Calculated properties

Within r2SCAN, cubic O<sub>3</sub>Tc (Pm-3m, cubic) is found to have a volume of the unit cell of 51.96 Å³, a number of atoms in the cell of 4 and a volume per atom of 12.99 Å³.